Simulation summary

r²SCAN+rVV10 with HSE06 band edges run on BaSnS3 [Pnma], Ba on Sn's site, in the growth that favours it most (remark: further charges may be stable) finished: formation energy (charge -1, Fermi level at VBM) = 3.86 eV, formation energy (charge -2, Fermi level at VBM) = 4.86 eV
DFT-r2SCAN run on Y-Pt-Ag compound Y2Pt2Ag [#127] finished: D(E_F) with spin-orbit interaction = 0.55 per eV per atom
DFT-r2SCAN run on SrCu2GeS4 (0001) surface [#154] finished: valence band maximum below the vacuum level = 3.69 eV
r²SCAN+rVV10 run on rhombohedral Bi2Se3 [R-3m] finished: √⟨u²⟩ per Cartesian component for Bi at 298 K = 0.114 angstrom, √⟨u²⟩ per Cartesian component for Se at 298 K = 0.107 angstrom
vdW-DF3-opt2 run on SnAl2C [R-3m], on the lattice of GaAl2C finished: DOS within ~0.2 eV of E_F = 0.209 states/eV per atom, average Fermi velocity = 11.16 10⁵ m/s
DFT-r2SCAN run on Ti-Nb-Ir compound Ti2NbIr [#225] finished: interband imaginary permittivity ε″ at 3 eV = 16, interband imaginary permittivity ε″ at 5 eV = 15
DFT-HSE06 run on C2H5KN3O3PS2 (001) surface [#2], top layer H, then HS, from the bulk band edges finished: valence band maximum below the vacuum level = 6.23 eV
r²SCAN+U run on cesium silver cerium chloride CsAg2CeCl6 [#148] finished: minimum silver–chlorine bond distance d_min = 2.75 angstrom, minimum cerium–chlorine bond distance d_min = 2.78 angstrom, minimum cesium–chlorine bond distance d_min = 3.50 angstrom
DFT-r2SCAN run on Mo-Pd-Ag compound Mo2Pd6Ag [#187] finished: formation energy per atom = -0.01 eV per atom
DFT-r2SCAN run on Pd-Tl compound PdTl [#194] finished: density ρ = 11.90 g/cm3, energy relative to competing phases = 35 meV atom⁻¹, cohesive energy of the solid = 3.29 eV per atom, density of states at the Fermi level = 0.33 per eV per atom
DFT-r2SCAN run on palladium silicide Pd5Si [#12] (remark: −1.32 eV and −1.58 eV on other faces) finished: DFT-r2SCAN adsorption energy of atomic sulfur = -1.614 eV
r²SCAN+rVV10 with HSE06 band edges run on zincblende ZnTe, tantalum interstitial defect (Ta_i), in the growth limit that most favours this defect finished: energy of defect formation with the Fermi level at the gap centre = 4.18 eV